| compound | symmetry | method | refractive index n$_⊥$ for polarisation normal to c | index of refraction for c-polarized light |
|---|---|---|---|---|
| rhombohedral Li$_4$Ta$_3$NbO$_{12}$ | R3 | r²SCAN | 2.175 | 2.170 |